Computed values

Formula  Symmetry  Theory  Remark  Result
LaFe2AlO6  P4/mmm, no. 123  r2SCAN  another spin order may be lower  total magnetic moment 6.99 μB per formula unit
Mn5Ge  P-3m1  r2SCAN  -  net magnetic moment 18.40 μB/formula unit
HgNbS2  P-6m2, no. 187  r2SCAN  -  net magnetic moment 0.00 μB/formula unit
Rh2CoAl  P3m1, no. 156  r2SCAN  another spin order may be lower  magnetic moment per formula unit 1.13 μB
MoCo  P4/mmm  PBE  other calculations of this phase find no net moment  total magnetic moment per formula unit 1.31 μB
GaSiSe  R-3m, no. 166  r2SCAN  -  total spin moment 0.00 μB/formula unit
In4SnTeBr4  Immm, no. 71  HSEsol  -  magnetic moment 0.00 μB per formula unit
Ni3GeS5  P21/m, no. 11  r2SCAN+rVV10  -  magnetic moment per formula unit 0.00 μB
LaMnZn2  P4/mmm  SCAN  another spin order may be lower  net magnetic moment 3.58 μB per formula unit
YPdGa  Pnma, no. 62  r2SCAN+rVV10  -  net magnetic moment 0.00 μB/formula unit
V2Mo11Co13  R-3m, no. 166  PBE  another spin order may be lower  magnetic moment 2.3 μB per formula unit
clinopyroxene MgGeO3  -  r2SCAN  -  magnetic moment 0.00 μB/formula unit